Calculated properties

tetragonal SrPt<sub>4</sub>Ga<sub>2</sub> in P4<sub>2</sub>/mnm was studied in r2SCAN meta-GGA, where its energy above the convex hull equals 38 meV/atom, its cohesive energy per atom equals 5.12 eV/atom, its N(E<sub>F</sub>) equals 0.38 per eV per atom, its unenhanced Sommerfeld coefficient γ equals 6.16 mJ/(mol K²), its density equals 13.5 g/cc and its ΔH<sub>f</sub> (incl. SOC) equals -0.775 eV/atom.

trigonal LaAlSi<sub>2</sub> in P-3m1 was studied in r2SCAN meta-GGA, where its vibrational entropy at 50 K equals 8.4 J/(mol K), its vibrational entropy at 100 K equals 31.6 J/(mol K), its vibrational entropy at 200 K equals 77.2 J/(mol K), its vibrational entropy at 298 K equals 110.8 J/(mol K), its vibrational entropy at 600 K equals 176.4 J/(mol K) and its vibrational entropy at 1000 K equals 226.8 J/(mol K).

tetragonal BaMg<sub>8</sub>Al<sub>4</sub> in I4/mmm was studied in r2SCAN meta-GGA, where its energy above the convex hull equals 15 meV/atom, its cohesive energy per atom equals 2.41 eV/atom, its N(E<sub>F</sub>) equals 0.37 per eV per atom, its unenhanced Sommerfeld coefficient γ equals 11.4 mJ/(mol K²) and its density equals 2.51 g/cc.

alpha-Sr<sub>2</sub>GeN<sub>2</sub> was studied in r2SCAN meta-GGA, where its energy above the convex hull equals 0.0 meV/atom, its cohesive energy per atom equals 4.23 eV/atom, its N(E<sub>F</sub>) equals 0.03 per eV per atom, its unenhanced Sommerfeld coefficient γ equals 0.35 mJ/(mol K²) and its density equals 4.91 g/cc.

Within r2SCAN meta-GGA, CaFeTi2N4 in Cmcm is found to have an energy above the convex hull of 56 meV/atom, a cohesive energy per atom of 5.70 eV/atom, a N(E<sub>F</sub>) of 0.31 per eV per atom, an unenhanced Sommerfeld coefficient γ of 5.76 mJ/(mol K²) and a density of 4.72 g/cc.

Within r2SCAN meta-GGA, CoSn with zinc occupying 5 out of 12 cobalt sites (remark: it fails the test of stability) is found to have a ΔV/V on formation from the elements of -5.37 %, a ΔH<sub>f</sub> of 0.0478 eV/atom and an E(compound) − E(competing phases) of 0.072 eV/atom.

tetragonal BaCuNiP<sub>4</sub> in I-4m2 was studied in PBEsol+DMFT, where its Sommerfeld coefficient γ equals 3.668 mJ/(mol K²).

orthorhombic Ga<sub>2</sub>Al<sub>3</sub>P<sub>5</sub> in Imm2 was studied in r2SCAN meta-GGA, where its lowest zone-centre optic mode frequency (negative when imaginary) equals 95.41 cm⁻¹, its orientation-averaged linear thermal expansion coefficient α<sub>L</sub>(300 K) equals 3.688 ppm/K, its Grüneisen parameter at room temperature equals 0.584, its isobaric heat capacity C<sub>p</sub> at room temperature equals 209.7 J/(mol K) and its entropy at 298.15 K equals 226.0 J/(mol K).

Within r2SCAN meta-GGA, orthorhombic LaCu in Pnma is found to have a C<sub>V</sub>,m at 50 K of 27.4 J/(mol K), a C<sub>V</sub>,m at 100 K of 42.0 J/(mol K), a C<sub>V</sub>,m at 200 K of 47.6 J/(mol K), a C<sub>V</sub>,m at 298 K of 48.8 J/(mol K), a C<sub>V</sub>,m at 600 K of 49.6 J/(mol K) and a C<sub>V</sub>,m at 1000 K of 49.8 J/(mol K).

Within r2SCAN+rVV10, non-crystalline P<sub>2</sub>O<sub>5</sub>-doped SiO<sub>2</sub> (13.6 mol% P<sub>2</sub>O<sub>5</sub>) (remark: a learned potential made the glass) is found to have a phonon entropy at room temperature of 1.72 k_B per atom and a zero-point vibrational energy of 106 meV/atom.

Ba3LaIr2O9 in P63/mmc was studied in r2SCAN meta-GGA, where its energy above the convex hull equals 0.0 meV/atom, its cohesive energy per atom equals 5.63 eV/atom, its N(E<sub>F</sub>) equals 0.31 per eV per atom, its unenhanced Sommerfeld coefficient γ equals 10.9 mJ/(mol K²), its density equals 7.75 g/cc and its ΔH<sub>f</sub> (incl. SOC) equals -2.319 eV/atom.

hexagonal TlNiF<sub>3</sub> was studied in r2SCAN+U, where its vibrational entropy at 50 K equals 23.5 J/(mol K), its vibrational entropy at 100 K equals 58.5 J/(mol K), its vibrational entropy at 200 K equals 117.5 J/(mol K), its vibrational entropy at 298 K equals 160.0 J/(mol K), its vibrational entropy at 600 K equals 242.0 J/(mol K) and its vibrational entropy at 1000 K equals 305.0 J/(mol K).

orthorhombic Ta<sub>4</sub>Au in Fmmm was studied in r2SCAN meta-GGA, where its energy above the convex hull equals 49 meV/atom, its cohesive energy per atom equals 7.10 eV/atom, its N(E<sub>F</sub>) equals 0.87 per eV per atom, its unenhanced Sommerfeld coefficient γ equals 10.25 mJ/(mol K²), its density equals 17.16 g/cc and its ΔH<sub>f</sub> (incl. SOC) equals -0.058 eV/atom.

Nb4Mn5Al in P4/mmm was studied in PBEsol+DMFT, where its Sommerfeld coefficient γ equals 35.03 mJ/(mol K²).

Within r2SCAN meta-GGA, tetragonal TiNi<sub>2</sub>Pd in P4/mmm is found to have an energy above the convex hull of 55 meV/atom, a cohesive energy per atom of 5.00 eV/atom, a N(E<sub>F</sub>) of 0.23 per eV per atom, an unenhanced Sommerfeld coefficient γ of 2.20 mJ/(mol K²) and a density of 8.98 g/cc.

Within r2SCAN+rVV10, non-crystalline Sb<sub>48</sub>Te<sub>35</sub>Ge<sub>17</sub> (remark: a learned potential made the glass) is found to have a phonon entropy at room temperature of 5.75 k_B per atom and a zero-point vibrational energy of 19.0 meV/atom.